First-principles data

r2SCAN+rVV10 predicts that VN(100)/Cu(100), fit 2 has a work of separation of 1.78 J/m², a shortest distance across of 2.05 Å and a contact potential of -0.761 eV.